[DFT (r2SCAN)] Y3Ir2 (P-3m1): convex hull distance ΔE_hull = 14 meV/atom, atomization energy per atom = 6.15 eV/atom, density of states at the Fermi level = 0.54 per eV per atom, unrenormalised electronic heat capacity coefficient = 6.40 mJ/(mol K²), ρ = 9.19 g cm⁻³, formation energy E_f calculated with spin–orbit coupling (SOC) = -0.809 eV/atom
[r²SCAN+U] O3-NaCoO2: S_vib at 50 K = 1.2 J/(mol K), S_vib at 100 K = 8.0 J/(mol K), S_vib at 200 K = 32.8 J/(mol K), S_vib at 298 K = 58.0 J/(mol K), S_vib at 600 K = 116.4 J/(mol K), S_vib at 1000 K = 164.4 J/(mol K)
[DFT (PBEsol)] PtSi (P4/nmm): entropy (298.15 K) = 61.04 J/(mol K)
[DFT (r2SCAN)] Ag3Sn with Fe on 4 of 18 Ag sites and Sb on 2 of 6 Sn sites (remark: it fails the test of stability): volume change on formation from the elements = -5.61 %, formation enthalpy = 0.1178 eV/atom, reaction energy for formation from competing phases = 0.1288 eV/atom
[PBEsol+DMFT] Sc2TaCo2 (Cmmm): electronic specific heat coefficient = 17.295 mJ/(mol K²)
[r²SCAN+rVV10] CeAuSb2 (P4/nmm): convex hull distance ΔE_hull = 8 meV/atom, atomization energy per atom = 4.25 eV/atom, density of states at the Fermi level = 0.47 per eV per atom, unrenormalised electronic heat capacity coefficient = 4.48 mJ/(mol K²), ρ = 9.61 g cm⁻³, formation energy E_f calculated with spin–orbit coupling (SOC) = -0.807 eV/atom; vs observed: Sommerfeld coefficient = 100 mJ/(mol K²) (approximate, electronic C/T extrapolated to 0 K in the antiferromagnetic state, zero field)
[DFT (r2SCAN)] Ba2InO3Cl (P4/nmm): S_vib at 50 K = 24.5 J/(mol K), S_vib at 100 K = 75.6 J/(mol K), S_vib at 200 K = 158.9 J/(mol K), S_vib at 298 K = 218.4 J/(mol K), S_vib at 600 K = 332.5 J/(mol K), S_vib at 1000 K = 420.0 J/(mol K)
[PBEsol+DMFT] Ti2AlC MAX phase (P6_3/mmc): electronic specific heat coefficient = 3.304 mJ/(mol K²); vs observed: Sommerfeld coefficient = 4.6 mJ/(mol K²) (MAX phase, low-temperature heat capacity)
[DFT (r2SCAN)] ordered YSb0.75As0.25 (Pm-3m): linear CTE α_avg (300 K) = 11.11 ppm/K, Grüneisen parameter at 300 K = 1.599, isobaric heat capacity at 300 K = 48.92 J/(mol K), entropy (298.15 K) = 76.88 J/(mol K)
[DFT (r2SCAN)] 6H-BaFeO3: convex hull distance ΔE_hull = 23 meV/atom, atomization energy per atom = 5.28 eV/atom, density of states at the Fermi level = 0.22 per eV per atom, unrenormalised electronic heat capacity coefficient = 2.55 mJ/(mol K²), ρ = 6.42 g cm⁻³; vs observed: BaFeO3 (perovskite type): density = 6.303 g/cm³ (X-ray cell volume)
[DFT (r2SCAN)] BaHf(PO4)2 (P-3): heat capacity C_v at 50 K = 49 J/(mol K), heat capacity C_v at 100 K = 101 J/(mol K), heat capacity C_v at 200 K = 163 J/(mol K), heat capacity C_v at 298 K = 203 J/(mol K), heat capacity C_v at 600 K = 260 J/(mol K), heat capacity C_v at 1000 K = 283 J/(mol K)
[DFT (r2SCAN)] SrRuSi2 (P2_1/m): convex hull distance ΔE_hull = 18 meV/atom, atomization energy per atom = 4.98 eV/atom, density of states at the Fermi level = 0.38 per eV per atom, unrenormalised electronic heat capacity coefficient = 3.60 mJ/(mol K²), ρ = 5.28 g cm⁻³